First-principles data

We ran MACE-MPA-0 (machine-learned potential) on trigonal Mo₃CoNi₂Si₃ in P3m1 and found that its unit-cell volume is 129.7 Å³ and its number of formula units Z is 1.
When triclinic Cu₂InAlSe₃S in P1 is calculated with r²SCAN+rVV10, the volume of the unit cell is 175.0 Å³ and the number of formula units Z is 1.
When cubic ordered Mg₁.₇₅Zn₀.₂₅Ge in P4̄3m is calculated with PBEsol+D3(BJ), the volume of the unit cell (12 atoms) is 242.1 Å³.
We ran DFT-HSE06 on pyrochlore indium disilicate and found that its volume of the unit cell (Z = 8) is 835.5 Å³.
We ran PET-OMAD-S (machine-learned potential) on hexagonal AgMg₄As₃ in P6̄m2 and found that its unit cell volume (Z = 1) is 175.0 Å³ and its volume per atom is 21.87 Å³.
When monoclinic La₃Rh₄Ga₄ in C2/m is calculated with DFT-r2SCAN, the cell volume is 460.7 Å³, the number of atoms in the cell is 22 and the volume per atom is 20.94 Å³.
We ran r²SCAN+rVV10 on tetragonal BaSr₂SbN in P4/mmm and found that its unit cell volume is 147.2 Å³, its number of formula units Z is 1 and its volume per atom is 29.43 Å³.
When rhombohedral Ge₅Te₆ in R3̄m is calculated with DFT-r2SCAN, the conventional cell volume (hexagonal axes) is 917.4 Å³ and the number of atoms in the cell is 33.
We ran DFT-r2SCAN on triclinic ScTaNb₄ in P1̄ and found that its unit cell volume is 112.8 Å³ and its number of atoms in the cell is 6.
We ran PBE+D3(BJ) on orthorhombic palladium disulfide (PdS₂) in Pbca and found that its conventional cell volume is 218.7 Å³ and its number of formula units Z is 4.
We ran PET-OMat-S (machine-learned potential) on tetragonal PrRu₂P₂ in I4/mmm and found that its cell volume is 170.4 Å³ and its number of formula units Z is 2.
We ran DFT-PBEsol on orthorhombic Sr₂Au₂Al in Fdd2 and found that its unit cell volume (Z = 8) is 1034 Å³ and its volume per atom is 25.86 Å³.
We ran DFT-PBEsol on trigonal RhNi₂Te₆ in P3̄1m and found that its unit cell volume is 201.5 Å³, its number of formula units Z is 1 and its volume per atom is 22.39 Å³.
When rhombohedral ordered Cd₀.₅Hg₀.₅S in R3m is calculated with BLYP, the volume of the unit cell (hexagonal axes, 24 atoms) is 676.1 Å³ and the volume per atom is 28.17 Å³.
When SrGa2Te4 in Cccm is calculated with AM05, the unit cell volume is 924.6 Å³, the number of atoms in the cell is 28 and the volume per atom is 33.02 Å³.
We ran DFT-PBEsol on tetragonal VCuAl in P4/nmm and found that its unit cell volume is 79.05 Å³ and its number of atoms in the cell is 6.
When rhombohedral Sc₆WO₁₂ in R3̄ is calculated with DFT-r2SCAN, the unit cell volume (hexagonal axes) is 645.8 Å³ and the number of formula units Z is 3.
We ran PET-OMat-S (machine-learned potential) on monoclinic TiGeSi in C2/c and found that its volume of the unit cell (12 atoms) is 181.9 Å³.
When Al5N3O3 in Pmm2 is calculated with DFT (LDA), the unit cell volume (11 atoms) is 122.4 Å³.
When HfNF in P21/c is calculated with DFT-r2SCAN, the volume of the unit cell is 148.7 Å³ and the number of formula units Z is 4.
When tetragonal ordered Mg₀.₅Cd₀.₂₅Zn₀.₂₅O in I4̄2m is calculated with DFT-r2SCAN, the volume of the unit cell (16 atoms) is 204.8 Å³.
When orthorhombic Zn₄Br₇Cl in Fmm2 is calculated with HSE06+D3(BJ), the volume of the unit cell is 1314 Å³ and the number of formula units Z is 4.
When rhombohedral ScAl₃O₆ in R3̄ is calculated with SevenNet-0 (machine-learned potential), the volume of the unit cell (hexagonal axes, Z = 6) is 570.2 Å³.
We ran DFT-PBEsol on rhombohedral HfZr₂B₆ in R3̄m and found that its cell volume V (hexagonal axes, Z = 3) is 269.2 Å³ and its volume per atom is 9.970 Å³.
When triclinic ordered In₀.₂₅Ga₁.₂₅Al₀.₅O₃ in P1 is calculated with DFT-PBEsol, the volume of the unit cell (20 atoms) is 201.3 Å³.
We ran rev-vdW-DF2 on TaWSe4 in P-6m2 and found that its cell volume V is 128.0 Å³ and its number of atoms in the cell is 6.
We ran DFT (LDA) on orthorhombic Al₂BP₃ in Imm2 and found that its unit cell volume (Z = 2) is 204.1 Å³ and its volume per atom is 17.01 Å³.
When Mg24Bi8N7 in Pm-3m is calculated with DFT-r2SCAN, the unit cell volume is 691.5 Å³, the number of atoms in the cell is 39 and the volume per atom is 17.73 Å³.
When orthorhombic BaSr₃Au₂O in Immm is calculated with DFT-r2SCAN, the cell volume V is 423.0 Å³ and the number of formula units Z is 2.
When monoclinic ScBrI₂ in C2/m is calculated with MACE-MPA-0+D3(BJ) (machine-learned potential), the conventional cell volume is 561.6 Å³, the number of formula units Z is 4 and the volume per atom is 35.10 Å³.
We ran SevenNet-l3i5 (machine-learned potential) on tetragonal TaBiV₂O₁₀ in P4 and found that its volume of the unit cell is 204.3 Å³ and its number of formula units Z is 1.
When rhombohedral SrNi₂P in R3̄m is calculated with DFT-r2SCAN, the cell volume V (hexagonal axes) is 207.8 Å³ and the number of formula units Z is 3.